Simulation summary

[r²SCAN+U] Ni2CoV2O8 (nickel cobalt vanadium oxide) (#64): hydrostatic pressure coefficient of the energy gap = -16.6 meV/GPa, calculated change in band gap per unit volumetric strain = 2.30 eV, calculated volume deformation potential of the minimum direct band gap = 2.19 eV, logarithmic volume derivative of the magnetic moment = -0.01, hydrostatic bulk modulus = 138 GPa
[r²SCAN+U] Ni3Mo2O8(SeO3) (#2): hydrostatic pressure coefficient of the energy gap = -6.3 meV/GPa, calculated change in band gap per unit volumetric strain = 0.77 eV, calculated volume deformation potential of the minimum direct band gap = 0.96 eV, logarithmic volume derivative of the magnetic moment = -0.03, hydrostatic bulk modulus = 123 GPa
[r²SCAN+rVV10] lead(II) oxide (#39): hydrostatic pressure coefficient of the energy gap = -67.7 meV/GPa, calculated change in band gap per unit volumetric strain = 1.88 eV, calculated volume deformation potential of the minimum direct band gap = 2.81 eV, hydrostatic bulk modulus = 27.8 GPa [experiment: PbO (massicot, Pbcm): bulk modulus = 22.7 GPa (single crystal, isothermal, single-crystal XRD compression)]
[r²SCAN+rVV10] C16H16N4O4 (#2): hydrostatic pressure coefficient of the energy gap = 25.2 meV/GPa, calculated change in band gap per unit volumetric strain = -0.42 eV, calculated volume deformation potential of the minimum direct band gap = -0.42 eV, hydrostatic bulk modulus = 16.6 GPa